Calculated properties

[r2SCAN] monoclinic Ge3O4F4 [P2/m]: net moment = 0.00 μB/formula unit
[MS-B86bl] tetragonal ScTi2Cr3 [P4/mmm] (remark: not the ground state): net moment = 6.47 μB/formula unit
[r2SCAN] tetragonal Ac3GeS2 [I4/mmm]: net moment = 0.00 μB/formula unit
[rMS-RPBEl] rhombohedral ZnMn2TiO6 [R3] (remark: another spin order may be lower): net moment = 2.0 μB/formula unit
[r2SCAN+rVV10] orthorhombic Ti2MoCd [Cmmm]: net moment = 0.00 μB/formula unit
[r2SCAN] tetragonal lithium calcium germanate [I-42m]: net moment = 0.00 μB/formula unit
[r2SCAN] rhombohedral Nb5Al2C3 [R-3m]: net moment = 0.00 μB/formula unit
[r2SCAN] monoclinic NaNb3Te4O16 [P21/m]: net moment = 0.00 μB/formula unit
[PBE+U] monoclinic SrBi2Cr2O7 [C2]: net moment = 0.00 μB/formula unit
[LDA] tetragonal Ba3Fe2O6 [I4/mmm] (remark: other calculations of this phase find no net moment): net moment = 8.21 μB/formula unit
[r2SCAN+rVV10] orthorhombic Re2RuZn2P3 [Pnma]: net moment = 0.00 μB/formula unit
[r2SCAN] monoclinic NbCrPt5 [Pm]: net moment = 0.00 μB/formula unit
[r2SCAN] orthorhombic europium(II) orthosilicate [Fddd]: net moment = 14.0 μB/formula unit
[r2SCAN+U] K2MnPO3F4 [P21/c]: net moment = 0.00 μB/formula unit
[r2SCAN] hexagonal EuNi4Cu [P-6m2]: net moment = 5.05 μB/formula unit
[PBE+U] KLaCrO3 [C2]: net moment = 0.00 μB/formula unit